First-principles data

r²SCAN+D4 gives hexagonal CdB7N7 (P-6) an energy of formation of -1.2 eV per atom.
r²SCAN+U predicts that triclinic Li11Co6O16(O2) (P1) has an energy of formation of -1.5 eV per atom.
r²SCAN+rVV10 predicts that hexagonal BaHfCl6 (P63/m) has an energy of formation of -2.5 eV per atom.
DFT-PBE gives LiAlSe2 (Pna21) an energy of formation of -1.1 eV per atom.
r²SCAN+rVV10 predicts that monoclinic AgAl2Te3Br (Cm) has an energy of formation of -0.6 eV per atom.
PET-OMAD-S (machine-learned potential) predicts that NbMo (Pm-3m) has an energy of formation of -0.1 eV per atom.
r²SCAN+rVV10 predicts that orthorhombic Rb6Po2S (Pnma) has an energy of formation of -1.1 eV per atom.
DFT-PBE predicts that tetragonal SrRuSi3 (I4mm) has an energy of formation of -0.4 eV per atom.